First-principles data

| formula | symmetry | system | method | remark | result |
|---|---|---|---|---|---|
| diamond cubic Si | - | Te–Zn defect pair (Te_Si–Zn_Si) | DFT-HSE06 | shallow levels aren't counted | highest stable charge 1 e; lowest stable charge 0 e |
| zinc-blende SiGe | - | B–F defect pair (B_Ge–Fᵢ), an ordered alloy | DFT-HSE06 | B_Ge–F_i(0) can rearrange into a lower defect; B_Ge–F_i can rearrange into a lower defect; shallow levels aren't counted | highest stable charge 0 e |
| wurtzite AlN | P63mc | B on Al's site next to C on N's site | DFT-HSE06 | B_Al–C_N(+5) has rearranged away from the named sites; B_Al–C_N(+5) may not be converged; shallow levels aren't counted | highest stable charge 5 e |